crystal	space group	system	theory	remark	formation energy E_f [eV]
Mg₃IrZn₈	Cm	neutral Zn vacancy (site 3 of 4), 36-atom cell, from the pure elements	r2SCAN+SOC	doubtful: it includes the strain energy of another functional's geometry	0.2
YWN₃	Cmcm	neutral interstitial W, 30-atom cell, from the pure elements	DFT-r2SCAN	-	4.8
Ca₅Ga₂Al	Fmmm	neutral He at an interstitial site, 32-atom cell, from the pure elements	DFT-PBEsol	-	0.6